Q: What does r²SCAN give for LaRu2GeC (Cmcm)?
A: The bulk modulus is 164 GPa.

Q: What does GGA-PBEsol give for Co21Sn2B6 (Fm-3m)?
A: The bulk modulus is 242 GPa.